At the DFT (r2SCAN) level, Bi2TeS2 (R3m) shows a magnetic moment of 0.00 μB/atom.